DFT results

Compound & Space group & Theory & Remark & Total spin moment [μB per formula unit] \\
\hline
Co1 O6 Te1 Zn1 & P$\bar{3}$1c & r²SCAN+U & - & 0.00 \\
Ga1 Ge2 Mg6 & P$\bar{6}$2m & DFT (r2SCAN) & - & 0.00 \\
Co7 Rh1 & P$\bar{6}$m2 & DFT (r2SCAN) & - & 13.37 \\
As1 Mn1 Ni5 & P4/mmm & DFT (r2SCAN) & - & 4.94 \\
Al1 Mn5 & P4/mmm & LAK & doubtful: the run may have ended in a false, metastable or unconverged electronic or spin state; other calculations of this phase find no net moment & 17.31 \\
PbNdMgOsO6 & P21 & DFT (r2SCAN) & 4f moments left out & 0.00 \\
Na3LiV2O7 & C2221 & DFT (r2SCAN) & - & 0.00 \\
B1 Ba2 O6 Ru1 & Fm$\bar{3}$m & v2-sregTM & not the ground state & 2.97 \\
Cd1 Hg2 Se1 Te2 & Cmc2$_1$ & r²SCAN+rVV10 & - & 0.00 \\
Ba1 O8 Rb2 W2 & R$\bar{3}$m & DFT (r2SCAN) & - & 0.00 \\
Ba2 In1 O1 Sr1 & P4/mmm & DFT (PBEsol) & - & 0.00 \\
Ca7 O10 Y2 & P$\bar{1}$ & DFT (r2SCAN) & - & 0.00 \\
Bi1 K2 Li1 & P6/mmm & DFT (r2SCAN) & - & 0.00 \\
Ag1 C5 Cs2 N5 S5 Zn1 & Pmn2$_1$ & r²SCAN+rVV10 & - & 0.00 \\
Al1 Co4 Zr1 & F$\bar{4}$3m & DFT (r2SCAN) & - & 5.38 \\
Hf1 Se2 Ta3 & P4mm & r²SCAN+rVV10 & - & 0.00 \\
Ag4 Cd8 I1 In3 Mg1 Se15 & Pm & HSEsol & - & 0.00 \\
GaAl(BO3)2 & R-3 & hybrid DFT (HSE06) & - & 0.00 \\
La2 Se1 Sn1 & R$\bar{3}$m & DFT (r2SCAN) & - & 0.00 \\
6H-TlZnF$_3$ & - & DFT (r2SCAN) & - & 0.00 \\
Tl3AsO4 & I-43m & DFT (r2SCAN) & - & 0.00 \\
Br1 La3 O2 Os1 Sb1 Si1 & P4/nmm & r²SCAN+rVV10 & - & 0.00 \\
Hf4 N2 P3 & P6$_3$/mmc & DFT (r2SCAN) & - & 0.00 \\
Al4 Cu1 Gd1 Ge2 & C2/m & DFT (PBEsol) & another spin order may be lower & 6.99 \\
Co2 Ni4 Pd1 & I4mm & hybrid DFT (HSE06) & another spin order may be lower & 7.43 \\
Fe1 Hf1 Ni1 O5 & Pca2$_1$ & r²SCAN+U & - & 1.25 \\
Co5 Pt6 Si1 & Cmmm & DFT (r2SCAN) & another spin order may be lower & 11.99 \\
Na4 P2 S6 & C2/m & r²SCAN+rVV10 & - & 0.00 \\
K3As7 & P-3 & r²SCAN+rVV10 & - & 0.00 \\
La4Ni3O10 & Cmce & DFT (r2SCAN) & the magnetic order is undecided & 4.00 \\
Br1 Mn2 P1 & R3m & DFT (r2SCAN) & another spin order may be lower & 0.58 \\
Zn2MnBr8 & C2/m & r²SCAN+U+rVV10 & - & 3.00 \\